Computed values

BaBS3 (P1, No. 1)
functional: PBEsol
volume of the unit cell (Z = 2): 245.1 Å³

PtAg3 (Pm-3m, No. 221)
functional: EAM (force field)
volume of the unit cell: 63.72 Å³
number of formula units Z: 1

P4SeS (P-1, No. 2)
functional: PET-MAD-S 1.6+D3(BJ) (machine-learned potential)
volume of the unit cell: 241.8 Å³
number of formula units Z: 2
volume per atom: 20.15 Å³

TiNiCo2 (P4/mmm)
functional: MACE-MPA-0 (machine-learned potential)
volume of the unit cell (Z = 1): 47.04 Å³

chromium(III) borate (CrBO3) (C2/c, No. 15)
functional: PBE
volume of the unit cell: 350.4 Å³
number of formula units Z: 8

Li3CeY2Se6 (C2/m, No. 12)
functional: r2SCAN
volume of the unit cell: 575.3 Å³
number of atoms in the cell: 24

ordered Ga0.5Al0.5P (Pm, No. 6)
functional: GFN1-xTB (tight binding)
volume of the unit cell: 351.2 Å³
number of atoms in the cell: 16
volume per atom: 21.95 Å³

zinc-blende ZnSe (F-43m)
functional: PBE
volume of the unit cell (Z = 4): 188.7 Å³

LiCaAl3N4 (I41/a, No. 88)
functional: r2SCAN
volume of the unit cell (Z = 16): 1593 Å³
volume per atom: 11.06 Å³

RhCuAl3 (I4mm, No. 107)
functional: PBEsol
volume of the unit cell: 137.0 Å³
number of formula units Z: 2

AgCuAl4 (P4/mmm, No. 123)
functional: r2SCAN+D3(BJ)
volume of the unit cell (6 atoms): 100.8 Å³

MnBO3 (Pnma)
functional: r2SCAN+U
volume of the unit cell (20 atoms): 186.6 Å³
volume per atom: 9.330 Å³

FeNi3Pd (P-1, No. 2)
functional: r2SCAN
volume of the unit cell: 117.9 Å³
number of atoms in the cell: 10

O (Cmme)
functional: LDA
volume of the unit cell: 87.13 Å³
number of atoms in the cell: 8

TaSn2PtSe8 (P3m1, No. 156)
functional: rev-vdW-DF2
volume of the unit cell: 288.1 Å³
number of atoms in the cell: 12
volume per atom: 24.01 Å³

In2AlP3 (Cc)
functional: LDA
volume of the unit cell (Z = 4): 553.7 Å³
volume per atom: 23.07 Å³

Y2ZrAs3 (I4/mmm, No. 139)
functional: r2SCAN
volume of the unit cell: 276.1 Å³
number of atoms in the cell: 12

In4SeS3 (Pm-3m, No. 221)
functional: r2SCAN
volume of the unit cell: 185.3 Å³
number of formula units Z: 1

Y2Cu2Ga (Cmmm)
functional: r2SCAN
volume of the unit cell: 199.2 Å³
number of atoms in the cell: 10

BaCoN (Pbcm, No. 57)
functional: r2SCAN
volume of the unit cell: 494.4 Å³
number of atoms in the cell: 24

Ba3Au2Zn4 (C2/m)
functional: r2SCAN
volume of the unit cell: 503.8 Å³
number of atoms in the cell: 18

ordered Mg0.25Cd0.75Se (P-43m, No. 215)
functional: r2SCAN+rVV10
volume of the unit cell (8 atoms): 222.2 Å³
volume per atom: 27.78 Å³

Ga8As5Sb3 (Cm, No. 8)
functional: PET-OMAD-S (machine-learned potential)
volume of the unit cell: 794.2 Å³
number of formula units Z: 2
volume per atom: 24.82 Å³

Ni3Cu (I4/mmm)
functional: r2SCAN
volume of the unit cell (Z = 4): 171.1 Å³